Computed values

Calculations on Ta2Nb6V [P-1] with DFT-r2SCAN yield a hull distance of 44 meV/atom, a cohesive energy of 6.56 eV atom⁻¹, a total density of states (TDOS) at E_F of 1.26 per eV per atom, an unrenormalized Sommerfeld coefficient γ_0 of 26.73 mJ/(mol K²), a crystallographic density D_x of 10.14 g/cm^3 and a formation energy per atom including spin-orbit coupling of 0.018 eV atom⁻¹.
Calculations on FeRh2Se4 [C2/m] with DFT-r2SCAN yield a vib. entropy (50 K) of 22.4 J/(mol K), a vib. entropy (100 K) of 78.4 J/(mol K), a vib. entropy (200 K) of 173.6 J/(mol K), a vib. entropy (298 K) of 237.3 J/(mol K), a vib. entropy (600 K) of 355.6 J/(mol K) and a vib. entropy (1000 K) of 444.5 J/(mol K).
Calculations on NaBa4Sb3O12 [No. 229] with DFT-r2SCAN yield a vib. entropy (50 K) of 38 J/(mol K), a vib. entropy (100 K) of 140 J/(mol K), a vib. entropy (200 K) of 334 J/(mol K), a vib. entropy (298 K) of 484 J/(mol K), a vib. entropy (600 K) of 794 J/(mol K) and a vib. entropy (1000 K) of 1040 J/(mol K).
Calculations on ZrFeCo [No. 74] with PBEsol+DMFT yield an electronic specific heat coefficient C_el/T of 23.718 mJ/(mol K²).
Calculations on WNi3 [No. 223] with DFT-PBEsol yield a lowest ω_opt(Γ) (< 0 if imaginary) of 98.36 cm⁻¹, a linear CTE α_avg (300 K) of 8.828 ppm/K, a heat-capacity-weighted average of the mode Grüneisen parameters at 300 K of 2.172, a C_p(300 K) of 94.52 J/(mol K) and an entropy at 298.15 K of 124.68 J/(mol K).
Calculations on BaYAgTe3 [Cmcm] with DFT-r2SCAN yield a lowest ω_opt(Γ) (< 0 if imaginary) of 36.46 cm⁻¹, a linear CTE α_avg (300 K) of 16.73 ppm/K, a heat-capacity-weighted average of the mode Grüneisen parameters at 300 K of 1.520, a C_p(300 K) of 150.12 J/(mol K) and an entropy at 298.15 K of 285.54 J/(mol K).
With PBEsol+DMFT, we obtain for PtFeP2 [No. 11] an electronic specific heat coefficient C_el/T of 8.880 mJ/(mol K²).
With r2SCAN+rVV10, we obtain for Ba4As3 [No. 220] a hull distance of 42 meV/atom, a cohesive energy of 3.91 eV atom⁻¹, a total density of states (TDOS) at E_F of 1.16 per eV per atom, an unrenormalized Sommerfeld coefficient γ_0 of 19.18 mJ/(mol K²) and a crystallographic density D_x of 5.28 g/cm^3.
Calculations on Cu3AuS2 [No. 1] with DFT-r2SCAN yield a vib. entropy (50 K) of 43.8 J/(mol K), a vib. entropy (100 K) of 97.8 J/(mol K), a vib. entropy (200 K) of 175.8 J/(mol K), a vib. entropy (298 K) of 229.2 J/(mol K), a vib. entropy (600 K) of 329.4 J/(mol K) and a vib. entropy (1000 K) of 405.0 J/(mol K).
Calculations on AgPdMoO5 [No. 15] with DFT-r2SCAN yield a hull distance of 111 meV/atom, a cohesive energy of 4.51 eV atom⁻¹, a total density of states (TDOS) at E_F of 0.27 per eV per atom, an unrenormalized Sommerfeld coefficient γ_0 of 5.04 mJ/(mol K²) and a crystallographic density D_x of 5.25 g/cm^3.
With DFT-r2SCAN, we obtain for Ca3Zn9In2 [No. 71] a hull distance of 56 meV/atom, a cohesive energy of 2.02 eV atom⁻¹, a total density of states (TDOS) at E_F of 0.38 per eV per atom, an unrenormalized Sommerfeld coefficient γ_0 of 12.5 mJ/(mol K²) and a crystallographic density D_x of 5.72 g/cm^3.
Calculations on NaCl [No. 194] with r2SCAN, harmonic yield an edge wavenumber ratio ν_high/ν_low for the first gap in the r2SCAN lattice vibration spectrum (1 in the absence of a gap) of 1, a zero-point energy (ZPE) calculated with r2SCAN of 27.4 meV/atom and a vibrational entropy S_vib at 298 K (r2SCAN) of 72.8 J/(mol K). As measured, NaCl (halite, Fm-3m) has a standard entropy of 72.13 J/(mol K) (298 K).
With DFT-r2SCAN, we obtain for Pd-alloyed Ni2In3 (Pd site fraction 2/8 on the Ni sublattice) a volume change vs. the unreacted elements of -10.8 %, a Δ_fH of -0.300 eV/atom and an energy above the convex hull of competing phases of 0.0080 eV/atom.
With a learned potential, harmonic, at constant volume, on a structure that the potential relaxed and DFT didn't, we obtain for La5Bi3Al8O24 [No. 146] a constant-volume heat capacity C_V at 298 K (MLIP, harmonic approximation) of 744 J/(mol K).
With DFT-r2SCAN, we obtain for ScZr3 [No. 25] a hull distance of 17 meV/atom, a cohesive energy of 5.27 eV atom⁻¹, a total density of states (TDOS) at E_F of 0.71 per eV per atom, an unrenormalized Sommerfeld coefficient γ_0 of 6.72 mJ/(mol K²) and a crystallographic density D_x of 5.60 g/cm^3.
With DFT-r2SCAN, we obtain for Zr3SnO [No. 63] a hull distance of 98 meV/atom, a cohesive energy of 6.05 eV atom⁻¹, a total density of states (TDOS) at E_F of 0.56 per eV per atom, an unrenormalized Sommerfeld coefficient γ_0 of 6.60 mJ/(mol K²), a crystallographic density D_x of 7.45 g/cm^3 and a formation energy per atom including spin-orbit coupling of -1.413 eV atom⁻¹.